ordered Mg<sub>0.25</sub>Cd<sub>0.25</sub>Zn<sub>0.5</sub>Te<sub>0.5</sub>Se<sub>0.5</sub> (C2, #5) by PET-OMAD-S (machine-learned potential) => formation energy -0.6 eV/atom
InCuLa<sub>2</sub>Se<sub>5</sub> (Pnma, #62) by r2SCAN + spin-orbit coupling => valence spin splitting 0.00 meV, valence spin splitting coefficient α 0.00 eV Å, conduction spin splitting 0.00 meV, conduction spin splitting coefficient α 0.00 eV Å
InCo (Pm-3m, #221) by r2SCAN meta-GGA => density of states within about 0.2 eV of the Fermi level 0.607 states/eV per atom, mean Fermi velocity 5.291 10⁵ m/s, spin polarisation near the Fermi level -30.01 %, largest spin moment on one atom 0.922 μB
PdYP (P6<sub>3</sub>/mmc, #194), +3% biaxial strain in the (0001) plane by r2SCAN meta-GGA => lowest optical phonon at the zone centre (negative if imaginary) 18.37 cm⁻¹
ReCrSrO<sub>6</sub> (P312, #149) by HSE06 hybrid DFT => sizes of the largest moments within atomic spheres (Cr) 2.42 μB
Au<sub>2</sub>YSi<sub>2</sub> (I4/mmm, #139) by r2SCAN meta-GGA => unscreened plasma energy of free electrons 4.99 eV, least unscreened plasma energy over polarisations 4.92 eV, lowest plasmon 15.47 eV, sunlight absorbed by an opaque piece 45 %, daylight through a 10 nm film 24 %, width of hyperbolic range 0.00 eV
glycine silver nitrate (P2_1) by r2SCAN+rVV10 => energy above hull 376 meV/atom, cohesive energy 4.15 eV/atom, density 2.99 g/cm³
MnCoRuZn (F-43m) by r2SCAN meta-GGA => magnetic moment 0.0 μB/atom
Na2SnCl4F2 (C2/m) by DFT (PBEsol) => formation energy -1.8 eV/atom
GaRh<sub>2</sub>Ce<sub>2</sub> (C2/c, #15) by r2SCAN meta-GGA => mean Bader charge (Ce) 1.31 e, mean Bader charge (Rh) -1.16 e, mean Bader charge (Ga) -0.29 e
CsTl2AgBr4 (Cmcm) by r2SCAN+rVV10 => electron effective mass 0.77 m_e
ordered In<sub>0.625</sub>Ga<sub>0.25</sub>Al<sub>0.125</sub>N (P3m1, #156) by HSE06 hybrid DFT => calculated smallest direct gap 1.279 eV
HgAgBrF<sub>2</sub> (P2<sub>1</sub>/m, #11) by HSE06 hybrid DFT => calculated least direct gap 1.92 eV, calculated band gap with spin-orbit coupling 1.71 eV, calculated least direct gap with spin-orbit coupling 1.87 eV
ZnBeGe<sub>2</sub>As<sub>4</sub> (I-42m, #121) by r2SCAN meta-GGA => bulk modulus 74 GPa
alpha-TiNBr (Pmmn) by r2SCAN+rVV10 => formation energy -1.6 eV/atom
SrClBr (R-3m), -0.5% biaxial strain in the (11-20) plane by DFT-LDA => calculated smallest direct gap 4.515 eV
Ga<sub>2</sub>Cu<sub>4</sub>ZrSc (P-6m2, #187) by MACE-MPA-0 (machine-learned potential) (remark: without LO-TO splitting) => highest zone-center phonon 217 cm-1
NaSe(11-20) surface (P6<sub>3</sub>/mmc, #194), 11.6 Å film by r2SCAN meta-GGA => surface electron affinity 3.5 eV
BaSrNi4Ge2 (P-6m2), (10-11) surface, ending in Ge over Ni by r2SCAN meta-GGA => work function 3.7 eV
wurtzite-derived BeCN<sub>2</sub> by r2SCAN+rVV10 => formation energy -0.5 eV/atom
Y3GaS6 (Cmc21), S on Ga's site, in the growth that favours it most by r2SCAN with HSE06 band edges => formation energy with Fermi level at valence band top (charge +3) 0.74 eV, formation energy with Fermi level at valence band top (charge +2) 0.76 eV, formation energy with Fermi level at valence band top (charge +1) 1.03 eV, formation energy with Fermi level at valence band top (charge 0) 1.81 eV, formation energy with Fermi level at valence band top (charge -1) 2.88 eV, formation energy with Fermi level at valence band top (charge -2) 5.09 eV
Pd<sub>3</sub>TaTi<sub>2</sub> (Cmmm, #65) by r2SCAN meta-GGA => field gradient Vzz (Ti) 0.29 ×10²¹ V/m², field gradient's asymmetry (Ti) 0.86, quadrupole coupling size (Ti) 1.76 MHz, highest NQR line (Ti) 0.347 MHz, field gradient Vzz (Ta) -2.50 ×10²¹ V/m², field gradient's asymmetry (Ta) 0.85
amorphous Si49H24N15C12 at 2.322 g/cm³ by r2SCAN+rVV10 (remark: a learned potential made the glass) => harmonic heat capacity (100 K) 0.254 J/(g K), harmonic heat capacity (150 K) 0.429 J/(g K), harmonic heat capacity (200 K) 0.581 J/(g K), harmonic heat capacity (250 K) 0.707 J/(g K), harmonic heat capacity (300 K) 0.810 J/(g K), harmonic heat capacity (400 K) 0.960 J/(g K)
amorphous Ti53Nb37La10 oxide by r2SCAN+rVV10 (remark: a learned potential made the glass) => density 4.46 g/cm³